First-principles data

Compound, Space group, Functional, Calculated band-gap energy [eV]
EuInCl3, No. 63, HSE06, 2.32